formula	space group	method	result
Zr2Br3ClI4	P1	r²SCAN+D3(BJ)	unit-cell volume 363.8 Å³; number of formula units Z 1
MgLi5	P-62m	PBEsol	unit-cell volume (Z = 1) 120.4 Å³
TaW2Mo2	Cm	PBEsol	unit-cell volume 158.9 Å³; number of formula units Z 2; volume per atom 15.89 Å³
Tl2Se (thallous selenide)	P31m	HSE06+D3	unit-cell volume 266.6 Å³; number of formula units Z 3